V3CuO8 (Cm, no. 8); PBEsol+U; highest electromechanical coupling k² in the thickness-shear mode: 9.7 %; maximum effective transverse piezoelectric stress constant of a clamped thin film: 1.11 C/m2; highest figure of merit for piezoelectric energy harvesting: 5.7 GPa
ordered Hg0.5Zn0.5Te (Cm, no. 8); r²SCAN+rVV10 and r²SCAN; highest electromechanical coupling k² in the thickness-shear mode: 0.2 %; maximum effective transverse piezoelectric stress constant of a clamped thin film: 0.10 C/m2; highest figure of merit for piezoelectric energy harvesting: 0.08 GPa
AuSrBaAs (F-43m, no. 216); r²SCAN+rVV10 and r²SCAN; highest electromechanical coupling k² in the thickness-shear mode: 0.2 %; maximum effective transverse piezoelectric stress constant of a clamped thin film: 0.14 C/m2; highest figure of merit for piezoelectric energy harvesting: 0.07 GPa